{"formula": "orthorhombic KGaGeSe₃", "sg": "Cmcm", "xc": "r²SCAN+rVV10 shifted to the HSE06 gap", "refractive index along the a axis at 589 nm": 3.20, "refractive index at 589 nm for light polarized along b": 2.83, "n (E ∥ c, λ = 589 nm)": 2.90}
{"formula": "Ba3NdRu2O9", "sg": "P63/mmc", "xc": "r²SCAN shifted to the HSE06 gap", "ordinary refractive index at 589 nm": 2.19, "n (E ∥ c, λ = 589 nm)": 2.75}